Calculated properties

DFT-r2SCAN run on RhSrLiF6 (space group P312, trigonal) finished: gap slope with pressure = 13.8 meV/GPa, computed gap slope with log volume = -0.86 eV, computed least direct gap slope with log volume = -1.13 eV, hydrostatic bulk modulus = 62.2 GPa
DFT-r2SCAN run on AlCaNaF6 (space group P321, trigonal) finished: gap slope with pressure = 81.0 meV/GPa, computed gap slope with log volume = -5.30 eV, computed least direct gap slope with log volume = -5.69 eV, hydrostatic bulk modulus = 65.4 GPa
DFT-r2SCAN run on Cu6PS5Br (space group R3c, rhombohedral) finished: gap slope with pressure = 8.5 meV/GPa, computed gap slope with log volume = -0.64 eV, computed least direct gap slope with log volume = -0.64 eV, hydrostatic bulk modulus = 75.3 GPa
DFT-r2SCAN run on 6H-silicon carbide finished: gap slope with pressure = -0.1 meV/GPa, computed gap slope with log volume = 0.02 eV, computed least direct gap slope with log volume = -0.22 eV, hydrostatic bulk modulus = 228 GPa; vs experimental value: bulk modulus 216.5 GPa (6H, ultrasonic); SiC (6H, P63mc): pressure slope of the gap 2 meV/GPa (29 K, indirect, N-doped, up to 5 GPa)